{"formula": "TaCuGe2", "sg": "P4/mmm", "xc": "PET-OMAD-S (machine-learned potential)", "wavenumber of the lowest-lying optical phonon at the Brillouin zone centre (negative if imaginary) [cm-1]": 103.0}
{"formula": "InAl3P3As", "sg": "#156", "xc": "PBEsol", "wavenumber of the lowest-lying optical phonon at the Brillouin zone centre (negative if imaginary) [cm-1]": 53.55}
{"formula": "BaMgAl3", "sg": "#119", "xc": "PET-OMAD-S (machine-learned potential)", "wavenumber of the lowest-lying optical phonon at the Brillouin zone centre (negative if imaginary) [cm-1]": 108.3}
{"formula": "BaPtZnIn", "sg": "#160", "case": "+1.5% uniaxial strain along [0001]", "xc": "PBEsol", "wavenumber of the lowest-lying optical phonon at the Brillouin zone centre (negative if imaginary) [cm-1]": 60.13}
{"formula": "Cu4AlGaS6", "sg": "#8", "xc": "PBEsol", "wavenumber of the lowest-lying optical phonon at the Brillouin zone centre (negative if imaginary) [cm-1]": 70.26}
{"formula": "Cu3SbTe4", "sg": "#121", "xc": "MACE-MPA-0 (machine-learned potential)", "wavenumber of the lowest-lying optical phonon at the Brillouin zone centre (negative if imaginary) [cm-1]": 49.05}
{"formula": "TiNb2Al9", "sg": "Fmmm", "xc": "r²SCAN", "wavenumber of the lowest-lying optical phonon at the Brillouin zone centre (negative if imaginary) [cm-1]": 132.0}
{"formula": "Zr2Cu3Ga", "sg": "#166", "xc": "PBEsol", "wavenumber of the lowest-lying optical phonon at the Brillouin zone centre (negative if imaginary) [cm-1]": 112.6}